Task: estimate the DFT (r2SCAN) result for Ti8AlC4 in I4/m.
Answer: 16 component of the elastic stiffness tensor in Voigt notation 33.5 GPa

Q: What does r²SCAN+U and HSE06 give for Bi2MgMnO6 (bismuth magnesium manganese oxide) in R3?
A: The 15 component of the elastic stiffness tensor in Voigt notation is -9.8 GPa.

Q: What does r²SCAN+rVV10 and r²SCAN give for BaSrMgAs2 (barium strontium magnesium arsenide) in Cmc21?
A: The 44 component of the elastic stiffness tensor in Voigt notation is 20.6 GPa, the 55 component of the elastic stiffness tensor in Voigt notation is 32.6 GPa and the 66 component of the elastic stiffness tensor in Voigt notation is 26.4 GPa.

Q: What does DFT (r2SCAN) give for lithium diarsenate (Li4As2O7) in P-1?
A: The 24 component of the elastic stiffness tensor in Voigt notation is 14.2 GPa, the 25 component of the elastic stiffness tensor in Voigt notation is -0.2 GPa, the 26 component of the elastic stiffness tensor in Voigt notation is -1.7 GPa, the 34 component of the elastic stiffness tensor in Voigt notation is -8.8 GPa, the 35 component of the elastic stiffness tensor in Voigt notation is -3.9 GPa and the 36 component of the elastic stiffness tensor in Voigt notation is -5.0 GPa.